Simulation summary

We ran r²SCAN on PbZnSeTe in R3m and found that its volume per atom is 33.5 Å³ per atom.
We ran r2SCAN+rVV10 on AlSAt in Pca2_1 and found that its volume per atom is 31.9 Å³ per atom.
We ran r²SCAN on Cd2Hg2ZnTe5 in Cm and found that its volume per atom is 33.9 Å³ per atom.
When RbGeSbSe3 in P21/m is calculated with r2SCAN+rVV10, the volume per atom is 30.3 Å³ per atom.
We ran HSE on Ag2AcLaSe4 in P2/m and found that its volume per atom is 27.0 Å³ per atom.
We ran HSE12s on V2MoRh in P4/mmm and found that its volume per atom is 13.6 Å³ per atom.
When BaSrSc2Se6 in Cm is calculated with r²SCAN, the volume per atom is 29.7 Å³ per atom.
When CuGa2RhS5 in P21/m is calculated with r²SCAN, the volume per atom is 19.2 Å³ per atom.